Computed values

| Crystal | Symmetry | Case | Theory | Median MFP of heat-carrying phonons [nm] | Median velocity of the phonons responsible for heat conduction [km s⁻¹] | Median lifetime of heat-carrying phonons [ps] |
|---|---|---|---|---|---|---|
| trigonal CaMnSbO6 | #163 | at T = 600 K | r²SCAN+U | 12 | 2.9 | 3.5 |
| monoclinic Na2AgF4 | #14 | at T = 300 K | r2SCAN meta-GGA | 11 | 2.0 | 5.0 |
| tetragonal CrSnIrO6 | #102 | at T = 300 K | r²SCAN+U | 140 | 3.6 | 33 |
| orthorhombic Ga2S3 | #44 | at T = 300 K | r2SCAN meta-GGA | 80 | 2.5 | 30 |
| orthorhombic CuMgRhO4 | #74 | at T = 600 K | r2SCAN meta-GGA | 52 | 3.6 | 13 |
| triclinic BaAu2SnSe3S | #1 | at T = 300 K | r²SCAN+rVV10 | 12 | 1.1 | 11 |
| rhombohedral AuOCl | #148 | at T = 600 K | r2SCAN meta-GGA | 32 | 1.9 | 14 |
| monoclinic TiV2O6 | #8 | at T = 600 K | r²SCAN+U | 23 | 3.9 | 4.1 |
| trigonal MgBr2 | #164 | at T = 300 K | r²SCAN+rVV10 | 17 | 2.1 | 8.2 |
| tetragonal Cu2MgSiS4 | #121 | at T = 300 K | r2SCAN meta-GGA | 110 | 2.9 | 34 |
| M-YTaO4 | #15 | at T = 600 K | r2SCAN meta-GGA | 8.3 | 2.9 | 2.6 |
| cubic ordered InAs0.25P0.75 | #215 | at T = 300 K | r²SCAN+rVV10 | 800 | 2.4 | 380 |
| orthorhombic Bi2SiO5 | #36 | at T = 300 K | r2SCAN meta-GGA | 4.1 | 2.4 | 1.1 |
| triclinic CoVO3 | #2 | at T = 300 K | r²SCAN+U | 41 | 3.7 | 8.8 |
| SrMnAsF | P4/nmm | at 300 K | r2SCAN meta-GGA | 26 | 2.4 | 9.9 |
| A15 Mo3Al | Pm-3n | at 300 K | r2SCAN meta-GGA | 150 | 3.6 | 44 |
| Ni5Ge3 | C2/c | at 300 K | r2SCAN meta-GGA | 3.5 | 2.2 | 1.6 |
| monoclinic PtTe2F | #12 | at T = 300 K | r²SCAN+rVV10 | 26 | 2.0 | 12 |
| TlInS2-III | P63/mmc | at 300 K | r2SCAN meta-GGA | 4.7 | 1.8 | 3.2 |
| tetragonal LaOBr | #129 | at T = 300 K | r2SCAN meta-GGA | 20 | 2.4 | 8.3 |
| cubic Sr2CoNbO6 | #225 | at T = 300 K | r²SCAN+U | 7.6 | 3.7 | 2.1 |
| Mg2SnGeP4 | I-4 | at 600 K | r2SCAN meta-GGA | 92 | 2.9 | 28 |
| monoclinic CuHgInTe3 | #8 | at T = 300 K | r²SCAN+rVV10 | 72 | 1.6 | 44 |
| hexagonal CaP | #189 | at T = 600 K | r2SCAN meta-GGA | 13 | 3.5 | 3.7 |
| monoclinic SiSe2 | #14 | at T = 300 K | r²SCAN+rVV10 | 22 | 1.5 | 13 |
| cubic Ca3YAs3 | #198 | at T = 300 K | r2SCAN meta-GGA | 14 | 2.4 | 6.1 |
| cubic Ti8ON7 | #225 | at T = 300 K | r2SCAN meta-GGA | 220 | 5.3 | 29 |
| orthorhombic Er3O2F5 | #62 | at T = 600 K | r2SCAN meta-GGA | 7.1 | 2.3 | 2.9 |
| monoclinic Y4N2Te2S | #12 | at T = 600 K | r2SCAN meta-GGA | 11 | 2.3 | 4.8 |
| cubic Co7NiSi16 | #225 | at T = 300 K | r2SCAN meta-GGA | 41 | 4.1 | 8.6 |
| ilmenite NiTiO3 | #148 | at T = 600 K | r²SCAN+U | 26 | 4.1 | 4.9 |
| monoclinic Cu2CdSnTe3Se | #8 | at T = 300 K | r²SCAN+rVV10 | 100 | 1.8 | 54 |